First-principles data

HgI2 [Pnma] was studied in HSE06+D3, where its net magnetic moment equals 0.00 μB per formula unit.
Ca3C2O5(SO4)2 [P2] was studied in r²SCAN, where its net magnetic moment equals 0.00 μB per formula unit.
Pd2Pt [P-3m1] was studied in r²SCAN, where its net magnetic moment equals 1.20 μB per formula unit.
FeMnB [Fmmm] was studied in LDA, where its net magnetic moment equals 1.50 μB per formula unit.